compound; symmetry; theory; result
Cu12W2Zn; C2/m; GGA-PBEsol; "conventional cell volume 367.9 Å³; number of atoms in the cell 30; volume per atom 12.26 Å³"
AlIn2P2As; I-4m2; PET-OMAD-S (machine-learned potential); "cell volume 293.5 Å³; number of atoms in the cell 12; volume per atom 24.46 Å³"
InBaLiSb2; I-4m2; SOGGA11; "cell volume 305.5 Å³; number of formula units Z 2"
LiRbIBr; Cmcm; r²SCAN; unit cell volume (16 atoms) 563.2 Å³
In3Au3N2Sb2; P4mm; GGA-PBEsol; unit cell volume (Z = 1) 201.3 Å³
BaIn2Sb4; Pnma; r2SCAN+rVV10; "unit cell volume 911.7 Å³; number of formula units Z 4; volume per atom 32.56 Å³"
Ca5MgFe4C14O40; P-1; r2SCAN+U; cell volume (Z = 1) 747.5 Å³
MoWTa3; C2/m; GGA-PBEsol; "cell volume V 333.3 Å³; number of formula units Z 4; volume per atom 16.66 Å³"